Computed values

- CdK4P2 (R-3m): DFT-PBEsol entropy S at T = 298.15 K 298.06 J/(mol K)